According to hybrid DFT (HSE06), a RbAg₃Se₂(100) slab (C2/m, No. 12) (slab thickness = 15.0 Å) has an E_vac − E_CBM of 3.56 eV.
At the hybrid DFT (HSE06) level, a RuAsTe(010) slab (P2₁/c, No. 14) (top layer As, then Te, from the bulk band edges) shows an E_vac − E_CBM of 3.95 eV.
At the r2SCAN+U level, a melilite-type Sr₂MnSi₂O₇(110) slab (top layer SiO, then 2 O, from the bulk band edges) shows an E_vac − E_CBM of 1.67 eV.
At the DFT (r2SCAN) level, a La₂MoO₆(112) slab (I4₁/acd, No. 142) (top layer O, then 2 La, from the bulk band edges) shows an E_vac − E_CBM of 2.46 eV.
According to r2SCAN+U, a BaCrP₂O₇(010) slab (P-1, No. 2) (top layer 2 O, then Cr, from the bulk band edges) has an E_vac − E_CBM of 2.02 eV.
At the DFT (r2SCAN) level, a BaPbHgO₂Br₂(010) slab (Cm, No. 8) (slab thickness = 10.3 Å) shows an E_vac − E_CBM of 2.21 eV.
According to hybrid DFT (HSE06), an YCuS₂(010) slab (P2₁2₁2₁, No. 19) (top layer S, then S, from the bulk band edges) has an E_vac − E_CBM of 4.35 eV.
According to r2SCAN+rVV10, the (101) surface of In3GaSb4 (I-42m) (ending in In over Sb, from the bulk band edges) has an E_vac − E_CBM of 4.52 eV.
At the hybrid DFT (HSE06) level, a Bi₂SSe₂(010) slab (Pnma, No. 62) (slab thickness = 4.1 Å) shows an E_vac − E_CBM of 4.07 eV.
At the hybrid DFT (HSE06) level, the (010) surface of AgZnNiF6 (C2/c) (ending in Zn over 2 F and NiF2, from the bulk band edges) shows an E_vac − E_CBM of 5.83 eV.
At the r2SCAN+rVV10 level, a BaSrCa₂Te₄(10-1) slab (P2/m, No. 10) (top layer Te, then SrCa, from the bulk band edges) shows an E_vac − E_CBM of 2.93 eV.
According to hybrid DFT (HSE06), a barium vanadium trisulfide(010) slab (Cc, No. 9) (top layer S, then Ba, from the bulk band edges) has an E_vac − E_CBM of 2.86 eV.
According to DFT (r2SCAN), a lanthanum(III) fluoride(10-10) slab (P6₃/mmc, No. 194) (top layer a half-occupied layer of F, then LaF₂, from the bulk band edges) has an E_vac − E_CBM of 1.82 eV.
According to DFT (r2SCAN), the (001) surface of Mg6Sn2Ge (Immm) (ending in Mg2Sn over Mg2Ge, from the bulk band edges) has an E_vac − E_CBM of 3.71 eV.
At the DFT (r2SCAN) level, a CuZnV₂O₇(001) slab (C2, No. 5) (top layer Cu, then O, from the bulk band edges) shows an E_vac − E_CBM of 5.80 eV.
According to DFT-LDA, an YAlCO(11-20) slab (R-3m, No. 166) (slab thickness = 6.9 Å) has an E_vac − E_CBM of 2.43 eV.